1. TaNb6Zn (space group Amm2): DFT-r2SCAN unit-cell volume (16 atoms) 281.9 Å³
2. ZrTa5Au2 (space group P-4m2): PET-MAD-S 1.6 (machine-learned potential) unit-cell volume (Z = 1) 145.1 Å³
3. ordered Sn0.6Si0.4 (space group Imma): DFT-PBEsol unit-cell volume 564.3 Å³, number of atoms in the cell 20
4. LaNiSiN (space group P4/nmm): DFT-r2SCAN unit-cell volume (8 atoms) 121.8 Å³, volume per atom 15.22 Å³
5. Cu3P (space group P63/mmc): DFT-PBEsol unit-cell volume (8 atoms) 99.00 Å³
6. Nb4MoWC2N4 (space group Cm): DFT-r2SCAN unit-cell volume (24 atoms) 258.6 Å³, volume per atom 10.77 Å³
7. PbAl2HfO6 (space group P4/mmm): SevenNet-0+D3(BJ) (machine-learned potential) unit-cell volume (Z = 1) 102.5 Å³, volume per atom 10.25 Å³
8. V4GaC2 (space group Cmcm): DFT-r2SCAN unit-cell volume (Z = 4) 313.3 Å³, volume per atom 11.19 Å³
9. TaCu2Al (space group Fm-3m): DFT-PBEsol unit-cell volume 219.9 Å³, number of formula units Z 4
10. AgBiO3 (space group C2/m): r²SCAN+D4 unit-cell volume (Z = 4) 301.5 Å³
11. Na2TaNbO6 (space group C2): DFT-PBEsol unit-cell volume 270.4 Å³, number of atoms in the cell 20, volume per atom 13.52 Å³
12. Ta3Sb (space group Pm-3n): LAK unit-cell volume (Z = 2) 152.0 Å³
13. Mg3TaAu4 (space group P4/mmm): MACE-MPA-0 (machine-learned potential) unit-cell volume (8 atoms) 141.5 Å³, volume per atom 17.68 Å³
14. TiMo4 (space group Fmmm): EAM (force field) unit-cell volume 319.1 Å³, number of formula units Z 4, volume per atom 15.95 Å³
15. Y3Au2Ag (space group P4/mmm): PET-MAD-S 1.6 (machine-learned potential) unit-cell volume (Z = 1) 140.8 Å³, volume per atom 23.47 Å³
16. Tc4O11F6 (space group P-1): r²SCAN+rVV10 unit-cell volume (21 atoms) 273.4 Å³